Au<sub>2</sub>AgIn (space group I-4m2) was studied in DFT (r2SCAN), where its E above hull equals 30 meV atom⁻¹, its cohesive energy of the solid equals 3.18 eV/atom, its DOS(E<sub>F</sub>) equals 0.28 per eV per atom, its bare Sommerfeld coefficient equals 2.60 mJ/(mol K²), its density ρ equals 13.95 g cm⁻³ and its energy of formation including the spin-orbit interaction equals -0.149 eV/atom. Within DFT (r2SCAN), YAu<sub>8</sub>Al<sub>2</sub> (space group C2/m) is found to have an E above hull of 40 meV atom⁻¹, a cohesive energy of the solid of 3.94 eV/atom, a DOS(E<sub>F</sub>) of 0.27 per eV per atom, a bare Sommerfeld coefficient of 6.9 mJ/(mol K²), a density ρ of 14.25 g cm⁻³ and an energy of formation including the spin-orbit interaction of -0.442 eV/atom. Within r2SCAN+rVV10, C14H24Cl12MnN8Nb6 (space group Fm-3m) is found to have a vibrational entropy at 50 K of 110 J/(mol K), a vibrational entropy at 100 K of 325 J/(mol K), a vibrational entropy at 200 K of 754 J/(mol K), a vibrational entropy at 298 K of 1086 J/(mol K), a vibrational entropy at 600 K of 1807 J/(mol K) and a vibrational entropy at 1000 K of 2438 J/(mol K). Within DFT (r2SCAN), Pd (palladium) (space group Fm-3m) is found to have a directionally averaged linear coefficient of thermal expansion (CTE) at 300 K of 11.62 ppm/°C, a macroscopic Grüneisen parameter at 300 K of 2.322, a heat capacity at constant pressure (300 K) of 25.79 J/(mol K) and an entropy S at T = 298.15 K of 37.44 J/(mol K). As measured, it has a linear thermal expansion coefficient of 11.1 10⁻⁶/K (mean coefficient), a Grüneisen parameter of 2.23 (derived from expansion, compressibility and heat capacity), a heat capacity of 26.3 J/(mol K) (fcc) and a standard entropy of 8.9 cal/(mol K) (298 K). Mg<sub>6</sub>Zn<sub>5</sub>Sn (space group Immm) was studied in DFT (r2SCAN), where its E above hull equals 118 meV atom⁻¹, its cohesive energy of the solid equals 1.79 eV/atom, its DOS(E<sub>F</sub>) equals 0.32 per eV per atom, its bare Sommerfeld coefficient equals 9.0 mJ/(mol K²), its density ρ equals 4.45 g cm⁻³ and its energy of formation including the spin-orbit interaction equals -0.050 eV/atom. amorphous Co64Fe26B10 was studied in DFT (r2SCAN) (remark: a learned potential made the glass; some cells are partly ordered), where its phonon contribution to the entropy at 300 K equals 3.34 k_B per atom and its ZPE equals 42.1 meV atom⁻¹. Sc<sub>2</sub>RhIr (space group P4/mmm) was studied in DFT (r2SCAN), where its E above hull equals 7 meV atom⁻¹, its cohesive energy of the solid equals 6.26 eV/atom, its DOS(E<sub>F</sub>) equals 0.26 per eV per atom, its bare Sommerfeld coefficient equals 2.44 mJ/(mol K²), its density ρ equals 9.66 g cm⁻³ and its energy of formation including the spin-orbit interaction equals -1.094 eV/atom. zircon-type ScVO4 (space group I41/amd) was studied in DFT (PBEsol), where its wavenumber of the lowest-lying optical phonon at the Brillouin zone centre (negative if imaginary) equals 97.50 cm-1, its directionally averaged linear coefficient of thermal expansion (CTE) at 300 K equals 5.458 ppm/°C, its macroscopic Grüneisen parameter at 300 K equals 1.000, its heat capacity at constant pressure (300 K) equals 111.06 J/(mol K) and its entropy S at T = 298.15 K equals 110.82 J/(mol K). Experimentally, it has a linear thermal expansion coefficient of 4.05 10⁻⁶/K (zircon, along a, 293 to 1473 K, high-temperature XRD). BaCaAuBi (space group F-43m) was studied in r2SCAN+rVV10, where its vibrational entropy at 50 K equals 59.6 J/(mol K), its vibrational entropy at 100 K equals 114.0 J/(mol K), its vibrational entropy at 200 K equals 178.4 J/(mol K), its vibrational entropy at 298 K equals 217.6 J/(mol K), its vibrational entropy at 600 K equals 286.8 J/(mol K) and its vibrational entropy at 1000 K equals 337.6 J/(mol K). Within DFT (r2SCAN), La<sub>12</sub>Co<sub>6</sub>Ag (space group Im-3) is found to have an E above hull of 61 meV atom⁻¹, a cohesive energy of the solid of 4.15 eV/atom, a DOS(E<sub>F</sub>) of 0.90 per eV per atom, a bare Sommerfeld coefficient of 40.5 mJ/(mol K²) and a density ρ of 6.73 g cm⁻³. Within DFT (r2SCAN), CaLa<sub>2</sub>RhO<sub>6</sub> (space group P2<sub>1</sub>/c) is found to have a heat capacity at constant volume (50 K) of 37 J/(mol K), a heat capacity at constant volume (100 K) of 92 J/(mol K), a heat capacity at constant volume (200 K) of 168 J/(mol K), a heat capacity at constant volume (298 K) of 204 J/(mol K), a heat capacity at constant volume (600 K) of 236 J/(mol K) and a heat capacity at constant volume (1000 K) of 244 J/(mol K). Within DFT (r2SCAN), Pd<sub>3</sub>Cd<sub>2</sub>In (space group Cmmm) is found to have an E above hull of 2 meV atom⁻¹, a cohesive energy of the solid of 3.31 eV/atom, a DOS(E<sub>F</sub>) of 0.35 per eV per atom, a bare Sommerfeld coefficient of 4.92 mJ/(mol K²) and a density ρ of 10.66 g cm⁻³. Within PBEsol+DMFT, a thin film exposing the (0001) face of Co<sub>3</sub>Pd (film thickness ~8 Å) is found to have an electronic specific heat coefficient C<sub>el</sub>/T of 144.72 mJ/(mol K²). Sc<sub>2</sub>GeTe<sub>4</sub> (space group C2/m) was studied in r2SCAN, harmonic, at constant volume, where its isochoric heat capacity at 298 K from r2SCAN harmonic lattice dynamics equals 169.4 J/(mol K). Within DFT (r2SCAN), Y<sub>3</sub>RuIn<sub>5</sub> (space group P-62m) is found to have an E above hull of 0.0 meV atom⁻¹, a cohesive energy of the solid of 3.98 eV/atom, a DOS(E<sub>F</sub>) of 0.50 per eV per atom, a bare Sommerfeld coefficient of 10.62 mJ/(mol K²) and a density ρ of 7.22 g cm⁻³. Within DFT (r2SCAN), Ca<sub>3</sub>Zn<sub>8</sub>Al<sub>3</sub> (space group Immm) is found to have an E above hull of 21 meV atom⁻¹, a cohesive energy of the solid of 2.35 eV/atom, a DOS(E<sub>F</sub>) of 0.36 per eV per atom, a bare Sommerfeld coefficient of 11.9 mJ/(mol K²) and a density ρ of 4.64 g cm⁻³.